Simulation summary

We ran PBEsol+DMFT on Ir₂Co₃PtAl₂ (Pmmm, #47) and found that its linear specific heat coefficient γ is 55.064 mJ/(mol K²).

We ran PBEsol+DMFT on TiGaBr₆ (R-3, #148) and found that its linear specific heat coefficient γ is 8.136 mJ/(mol K²).

We ran PBEsol+DMFT on Ti3S3Se2Te (P3m1) and found that its linear specific heat coefficient γ is 10.377 mJ/(mol K²).

We ran PBEsol+DMFT on VWS₃Se (R3m, #160) and found that its linear specific heat coefficient γ is 13.512 mJ/(mol K²).